Task: estimate the r2SCAN+U result for NaCrGe$_{2}$O$_{6}$ (C2/c).
Answer: crystal density 4.59 g/cm3 and energy relative to the most stable decomposition products -6 meV atom⁻¹

Task: estimate the DFT-r2SCAN result for Ta3Mo2Cr (Cmmm).
Answer: occupation n_5d per Ta atom 3.9, occupied Ta 5d band centre relative to E$_{F}$ -2.18 eV, occupation n_4d per Mo atom 5.4, occupied Mo 4d band centre relative to E$_{F}$ -2.09 eV, occupation n_3d per Cr atom 5.1 and occupied Cr 3d band centre relative to E$_{F}$ -1.72 eV

Task: estimate the r2SCAN+rVV10 result for the (001) surface of Li$_{2}$Ru$_{4}$Ga$_{2}$Al$_{3}$ (I4/mmm).
Answer: work function Φ 3.6 eV

Q: What does DFT-r2SCAN give for LaAu2In (P63/mmc)?
A: The ρλ figure of merit along the worst transport axis is 16.3 ×10⁻¹⁶ Ω m².

Task: estimate the r2SCAN with HSE06 band edges result for an O interstitial in KNb$_{3}$O$_{8}$ (Cmcm) (in the growth environment that most promotes this defect).
Answer: E$_{f}$(q = +3, E$_{F}$ = E$_{VBM}$) -1.40 eV, E$_{f}$(q = 0, E$_{F}$ = E$_{VBM}$) 1.54 eV, E$_{f}$(q = -1, E$_{F}$ = E$_{VBM}$) 4.94 eV and E$_{f}$(q = -2, E$_{F}$ = E$_{VBM}$) 7.03 eV

Task: estimate the DFT-HSE06 result for NiPd3In2 (P-3m1) (remark: without LO-TO splitting).
Answer: highest Γ-point phonon frequency 194 cm-1

Q: What does DFT-r2SCAN give for TlCu$_{2}$MnS$_{4}$ (I$\bar{4}$2m)?
A: The reflectance at 450 nm is 26 %, the reflectance at 550 nm is 25 %, the reflectance at 633 nm is 25 % and the reflectance at 650 nm is 25 %.

Q: What does PBE0 give for Be on Ga's site next to Ca on Ga's site in β-Ga2O3 (C2/m)?
A: The complex binding energy (energy cost of separating the pair) for (Be$_{\mathrm{Ga}}$–Ca$_{\mathrm{Ga}}$)$^{0}$ formed from Be$_{\mathrm{Ga}}^{0}$ + Ca$_{\mathrm{Ga}}^{0}$ is 1.19 eV, the complex binding energy (energy cost of separating the pair) for (Be$_{\mathrm{Ga}}$–Ca$_{\mathrm{Ga}}$)$^{-}$ formed from Be$_{\mathrm{Ga}}^{0}$ + Ca$_{\mathrm{Ga}}^{-}$ is 0.40 eV and the complex binding energy (energy cost of separating the pair) for (Be$_{\mathrm{Ga}}$–Ca$_{\mathrm{Ga}}$)$^{2-}$ formed from Be$_{\mathrm{Ga}}^{-}$ + Ca$_{\mathrm{Ga}}^{-}$ is -0.24 eV.